Calculated properties

skutterudite-type NiP3 by r²SCAN → net moment per formula unit 0.00 μB
rocksalt MnN [Fm-3m, No. 225] by OFR2 → total magnetic moment 0.00 μB per formula unit
CsAlGeO4 [Pma2, No. 28] by r²SCAN → magnetic moment 0.00 μB per formula unit
FeC2N2S2 [P-1, No. 2] by Hartree-Fock → net moment per formula unit 0.00 μB
LaBi2ScO6 [P21, No. 4] by r2SCAN+rVV10 → total magnetic moment 0.00 μB per formula unit
pyrochlore Y2Hf2O7 by r²SCAN → total magnetic moment 0.00 μB/formula unit
Cu3SiO3 [Pmc21, No. 26] by r²SCAN → total spin moment 0.00 μB/formula unit
Sc3RhC4 [Immm, No. 71] by r²SCAN → magnetic moment 0.00 μB per formula unit
MgTa2O3N2 [Cmcm, No. 63] by r²SCAN → magnetic moment 0.00 μB/formula unit
ScTiO3 [R-3c] by r²SCAN (remark: another spin order may be lower) → total magnetic moment per formula unit 1.0 μB
Ca6Al2O [C2/m, No. 12] by r2SCAN+rVV10 (remark: the magnetic order is undecided) → total magnetic moment 1.02 μB per formula unit
low-temperature Mn4Al11 by r²SCAN → magnetic moment 2.17 μB per formula unit
Co4Nb2O9 [P-3c1] by r2SCAN+U → net moment 0.00 μB/formula unit
Eu2OI2 [Ibam, No. 72] by PBE+U → total spin moment 14.0 μB/formula unit
LaMnCo [Imma] by GGA-PBE (remark: another spin order may be lower) → total spin moment 3.14 μB/formula unit
La8P4Se3 [C2/m, No. 12] by r²SCAN → net moment per formula unit 0.00 μB
A15 V3Si [Pm-3n, No. 223] by r2SCAN+rVV10 (remark: the magnetic order is undecided) → total magnetic moment 0.74 μB per formula unit
SnN2 [P-6m2, No. 187] by r²SCAN → magnetic moment per formula unit 0.00 μB
K2BaCo2F8 [R-3m, No. 166] by r²SCAN (remark: another spin order may be lower) → net magnetic moment 6.01 μB/formula unit
CuZn2GaTe4 [I-42m, No. 121] by HSE06+D3 → total magnetic moment 0.00 μB/formula unit
AsTe3 [P1, No. 1] by r2SCAN+rVV10 → total magnetic moment 0.00 μB per formula unit
Y5Pb3 [P63/mcm, No. 193] by r²SCAN → net moment per formula unit 0.4 μB
ZrIrH7 [C2/m] by r²SCAN → total spin moment 0.00 μB/formula unit
La2GaN3 [C2/c, No. 15] by r²SCAN → magnetic moment per formula unit 0.00 μB